DFT results

r²SCAN+rVV10 gives Rb2NdSmS4 (space group P2/m) a ΔH_f of -2.14 eV per atom. DFT (r2SCAN) predicts that Au7Sb (space group C2/m, No. 12) has a ΔH_f of 0.06 eV per atom. DFT (r2SCAN) gives Rh5Sc6 (space group Immm, No. 71) a ΔH_f of -0.95 eV per atom. DFT (r2SCAN) gives Cu2GeTe2S (space group Imm2, No. 44) a ΔH_f of -0.17 eV per atom. r²SCAN+rVV10 gives Si3As2S3 (space group P21/c) a ΔH_f of -0.44 eV per atom. DFT (r2SCAN) gives AuSbO2 (space group C2/m, No. 12) (remark: doubtful: it includes the strain energy of another functional's geometry) a ΔH_f of -0.83 eV per atom. PET-OMAD-S (machine-learned potential) gives Mo3ReSSe7 (space group Pm, No. 6) (remark: doubtful: it includes the strain energy of another functional's geometry) a ΔH_f of -0.61 eV per atom. DFT (r2SCAN) gives Tc2Zr3Mg (space group P4/mmm, No. 123) a ΔH_f of -0.30 eV per atom. hybrid DFT (HSE06) gives SrMo5O8 (space group P21/c) a ΔH_f of -1.99 eV per atom. r²SCAN+rVV10 gives a configurationally random alloy of Ti0.238Hf0.762Te2 (space group P-3m1, No. 164) a ΔH_f of -0.94 eV per atom. DFT (r2SCAN) predicts that Na4GeS4 (space group P-42_1c, No. 114) has a ΔH_f of -1.14 eV per atom. DFT (PBE) predicts that pyrite-type rhodium diselenide has a ΔH_f of -0.40 eV per atom. r²SCAN+rVV10 predicts that LiFrTe (space group P4/nmm, No. 129) has a ΔH_f of -1.22 eV per atom. hybrid DFT (HSE06) gives NbHfK2O6 (space group Fm-3m, No. 225) (remark: doubtful: it includes the strain energy of another functional's geometry) a ΔH_f of -2.50 eV per atom. r²SCAN-L gives SrGa2S4 (space group Fddd) a ΔH_f of -1.33 eV per atom. r²SCAN+rVV10 gives ZrPt4STe9 (space group Cm, No. 8) a ΔH_f of -0.55 eV per atom. HSE06+D3 predicts that stannous fluoroborate (space group I4/m, No. 87) has a ΔH_f of -2.82 eV per atom. DFT (r2SCAN) gives Rh9RuMn2 (space group P4/mmm, No. 123) a ΔH_f of -0.14 eV per atom. DFT (r2SCAN) predicts that Hf6ScPb2N6 (space group P-3m1, No. 164) has a ΔH_f of -1.56 eV per atom. DFT (LDA) predicts that SnInAs (space group I4mm, No. 107) (remark: doubtful: it includes the strain energy of another functional's geometry) has a ΔH_f of 0.06 eV per atom. DFT (r2SCAN) gives Sr3La3Sc3Ge2SiO18 (space group P3) a ΔH_f of -3.28 eV per atom. DFT (r2SCAN) predicts that GaCu5 (space group C2/m, No. 12) has a ΔH_f of -0.07 eV per atom. DFT (PBEsol) gives Ca2CoO3 (space group C2/m) (remark: not the ground state) a ΔH_f of -2.16 eV per atom. DFT (r2SCAN) gives CuMg2GaSe4 (space group I-42m) a ΔH_f of -0.99 eV per atom. PET-OMAD-S (machine-learned potential) gives TaAl2C2 (space group C2/m, No. 12) (C2/m order) a ΔH_f of 0.05 eV per atom. r²SCAN+rVV10 gives PtNiCuAl3 (space group Amm2) a ΔH_f of -0.51 eV per atom. DFT (r2SCAN) gives MnP-type NiSi (space group Pnma) a ΔH_f of -0.47 eV per atom. When it is measured, the formation enthalpy is -89.6 kJ/mol (298 K). DFT (r2SCAN) predicts that cesium graphite (space group Fddd, No. 70) has a ΔH_f of -0.08 eV per atom. When CsC8 (phase not stated) is measured, the formation enthalpy is -0.0973 eV/atom (from graphite and excess metal). LAK predicts that GaCoV2 (space group Immm, No. 71) (remark: doubtful: it includes the strain energy of another functional's geometry) has a ΔH_f of -0.10 eV per atom. r²SCAN+rVV10 predicts that SnLi2S3 (space group C2/c, No. 15) has a ΔH_f of -1.07 eV per atom. DFT (r2SCAN) gives Ir2Os2LaSrSi4 (space group P4mm, No. 99) a ΔH_f of -0.77 eV per atom. hybrid DFT (HSE06) predicts that Sn2In4AgLiSr2 (space group Amm2, No. 38) has a ΔH_f of -0.42 eV per atom.